Simulation summary

At the DFT-PBEsol level, ScSbO₄ [No. 88] shows a wavenumber of the lowest-lying optical phonon at the Brillouin zone centre (negative if imaginary) of -103.6 1/cm, an average high-frequency dielectric constant of 5.281, a polarization-averaged long-wavelength refractive index of 2.298 and a birefringence (ne − no) of -0.088.
According to DFT-r2SCAN, La2Zn2PSbO2 [P4mm] (-1.5% uniaxial strain along [100]) has a wavenumber of the lowest-lying optical phonon at the Brillouin zone centre (negative if imaginary) of 58.21 1/cm.